ZrPtGe (zirconium platinum germanide) (space group F$\bar{4}$3m); PBEsol; cell volume (12 atoms) 230.1 Å³; volume per atom 19.18 Å³
Ca10FeMo9O40 (space group I-4); r²SCAN+U; volume of the conventional unit cell 1548 Å³; number of atoms in the cell 120; volume per atom 12.90 Å³
As2 Ga1 In5 P4 (space group P1); PBEsol; cell volume 303.7 Å³; number of formula units Z 1
H2 O6 Ti1 V2 (space group Pnma); r²SCAN+U; cell volume 416.7 Å³; number of atoms in the cell 44
ZrNb$_{3}$C$_{4}$ (zirconium niobium carbide) (space group Pm$\bar{3}$m); rSCAN; unit cell volume (8 atoms) 93.84 Å³
MoWS4 (space group P-6m2); LDA; unit cell volume 102.0 Å³; number of formula units Z 1; volume per atom 17.00 Å³
PbBi$_{2}$HfO$_{6}$ (lead bismuth hafnium oxide) (space group R3); AM05; conventional cell volume (hexagonal axes) 478.6 Å³; number of atoms in the cell 30
hexagonal ZrO; SCAN+rVV10; conventional cell volume (Z = 3) 76.68 Å³
SnGeSi4O12 (space group C2); rigid-ion Morse (force field); unit cell volume (36 atoms) 513.8 Å³; volume per atom 14.27 Å³
TlTaS$_{2}$ (thallium tantalum sulfide) (space group P6$_{3}$/mmc); r²SCAN; unit cell volume 178.4 Å³; number of atoms in the cell 8
intermetallic Mg$_{4}$ZnAl (space group I422); BLYP+SOC; unit cell volume (Z = 2) 256.5 Å³
NbGaSb (space group P4/nmm); r²SCAN; cell volume (Z = 2) 115.8 Å³; volume per atom 19.30 Å³
epsilon-Ag3Sn (space group Pmmn); PBEsol; cell volume (Z = 2) 145.3 Å³
intermetallic Cu$_{3}$Al$_{4}$ (space group C2/m); PBEsol; volume of the unit cell (14 atoms) 205.5 Å³; volume per atom 14.68 Å³
NiAs-type MnSe; PBE; cell volume (Z = 2) 76.69 Å³
Cd5 S3 Te2 (space group R3m); r²SCAN; conventional cell volume (hexagonal axes) 871.8 Å³; number of formula units Z 3
FrBa$_{2}$F$_{5}$ (francium barium fluoride) (space group I4/mmm); HSE06; cell volume (16 atoms) 383.3 Å³
Gd2CoSi2 (space group C2/m); r²SCAN; volume of the conventional unit cell (Z = 4) 386.8 Å³
ordered Ge$_{0.3}$Si$_{0.7}$ (space group Imm2); LDA; cell volume 403.5 Å³; number of atoms in the cell 20
Br1 La1 O1 (space group P4/nmm); r²SCAN; cell volume V (6 atoms) 131.2 Å³; volume per atom 21.87 Å³
LaCu2Zn2 (space group I4/mmm); HSE06; conventional cell volume (Z = 2) 188.1 Å³
diamond-cubic Ge (space group Fd-3m); PET-OMAD-S (machine-learned potential); unit cell volume (8 atoms) 182.4 Å³; volume per atom 22.80 Å³
MoWF10 (space group P-1); r²SCAN+rVV10; cell volume V 157.4 Å³; number of formula units Z 1; volume per atom 13.11 Å³
B1 Cd1 Li1 O3 (space group P$\bar{1}$); SevenNet-0 (machine-learned potential); volume of the unit cell (12 atoms) 139.1 Å³